According to r2SCAN+U shifted to the HSE06 gap, Nb2Cr2BaO11 (space group C2) has a calculated onset above band gap of 0.04 eV, an onset of direct absorption at 10 per μm of 2.31 eV, a direct absorption at 589 nm of 0.00 per μm and an efficiency of an ideal solar cell 0.5 μm thick by direct absorption of 12.6 %. At the r2SCAN shifted to the HSE06 gap level, Ca3Si2P4 (space group P21/c) shows a calculated onset above band gap of 0.65 eV, an onset of direct absorption at 10 per μm of 2.53 eV, a direct absorption at 589 nm of 0.27 per μm and an efficiency of an ideal solar cell 0.5 μm thick by direct absorption of 13.2 %. At the r2SCAN shifted to the HSE06 gap level, Cs2TeF7 (space group C2/c) shows a calculated onset above band gap of 0.12 eV, an onset of direct absorption at 10 per μm of 1.70 eV, a direct absorption at 589 nm of 0.00 per μm and an efficiency of an ideal solar cell 0.5 μm thick by direct absorption of 2.8 %. At the r2SCAN shifted to the HSE06 gap level, NbCa2N3 (space group C2/c) shows a calculated onset above band gap of 0.20 eV, an onset of direct absorption at 10 per μm of 2.43 eV, a direct absorption at 589 nm of 2.7 per μm and an efficiency of an ideal solar cell 0.5 μm thick by direct absorption of 18.7 %. According to r2SCAN+rVV10 shifted to the HSE06 gap, EuBr3·6H2O (space group P2/c) has a calculated onset above band gap of 0.02 eV, an onset of direct absorption at 10 per μm of 2.36 eV, a direct absorption at 589 nm of 0.00 per μm and an efficiency of an ideal solar cell 0.5 μm thick by direct absorption of 17.4 %. According to r2SCAN+rVV10 shifted to the HSE06 gap, Tl2RbCsTe2 (space group P-3m1) has a calculated onset above band gap of 0.48 eV, an onset of direct absorption at 10 per μm of 2.54 eV, a direct absorption at 589 nm of 0.00 per μm and an efficiency of an ideal solar cell 0.5 μm thick by direct absorption of 12.7 %. At the r2SCAN+rVV10 shifted to the HSE06 gap level, Ta3SBr4Cl3 (space group P3m1) shows a calculated onset above band gap of 0.00 eV, an onset of direct absorption at 10 per μm of 1.87 eV, a direct absorption at 589 nm of 10 per μm and an efficiency of an ideal solar cell 0.5 μm thick by direct absorption of 26.3 %. According to r2SCAN+rVV10 shifted to the HSE06 gap, RbTlCuCl5 (space group C2/c) has a calculated onset above band gap of 0.07 eV, an onset of direct absorption at 10 per μm of 1.10 eV, a direct absorption at 589 nm of 33 per μm and an efficiency of an ideal solar cell 0.5 μm thick by direct absorption of 24.7 %. At the r2SCAN+rVV10 shifted to the HSE06 gap level, La4MgTe7 (space group Cm) shows a calculated onset above band gap of 0.88 eV, an onset of direct absorption at 10 per μm of 2.53 eV, a direct absorption at 589 nm of 4.4 per μm and an efficiency of an ideal solar cell 0.5 μm thick by direct absorption of 13.2 %. At the r2SCAN+rVV10 shifted to the HSE06 gap level, ScTlTe2 (space group P6_3/mmc) shows a calculated onset above band gap of 1.35 eV, an onset of direct absorption at 10 per μm of 2.20 eV, a direct absorption at 589 nm of 3.4 per μm and an efficiency of an ideal solar cell 0.5 μm thick by direct absorption of 4.2 %. At the r2SCAN shifted to the HSE06 gap level, TiPdSr2O6 (space group I4/m) shows a calculated onset above band gap of 0.21 eV, an onset of direct absorption at 10 per μm of 3.05 eV, a direct absorption at 589 nm of 0.00 per μm and an efficiency of an ideal solar cell 0.5 μm thick by direct absorption of 11.7 %. At the r2SCAN shifted to the HSE06 gap level, Cu2LuDyO2Se2 (space group P4mm) (remark: 4f levels left out) shows a calculated onset above band gap of 0.05 eV, an onset of direct absorption at 10 per μm of 3.51 eV, a direct absorption at 589 nm of 0.00 per μm and an efficiency of an ideal solar cell 0.5 μm thick by direct absorption of 14.9 %. According to r2SCAN+rVV10 shifted to the HSE06 gap, Ag2Ba3Te4 (space group C2/m) has a calculated onset above band gap of 0.38 eV, an onset of direct absorption at 10 per μm of 2.73 eV, a direct absorption at 589 nm of 0.00 per μm and an efficiency of an ideal solar cell 0.5 μm thick by direct absorption of 12.3 %. At the r2SCAN shifted to the HSE06 gap level, vanadium antimonate (space group Pnna) shows a calculated onset above band gap of 0.21 eV, an onset of direct absorption at 10 per μm of 3.06 eV, a direct absorption at 589 nm of 0.00 per μm and an efficiency of an ideal solar cell 0.5 μm thick by direct absorption of 9.9 %. According to r2SCAN+rVV10 shifted to the HSE06 gap, ZrN2I4 (space group P-1) has a calculated onset above band gap of 0.04 eV, an onset of direct absorption at 10 per μm of 2.76 eV, a direct absorption at 589 nm of 1.2 per μm and an efficiency of an ideal solar cell 0.5 μm thick by direct absorption of 24.5 %. At the r2SCAN shifted to the HSE06 gap level, Li8SbS6 (space group R-3) shows a calculated onset above band gap of 0.17 eV, an onset of direct absorption at 10 per μm of 0.73 eV, a direct absorption at 589 nm of 11 per μm and an efficiency of an ideal solar cell 0.5 μm thick by direct absorption of 8.8 %.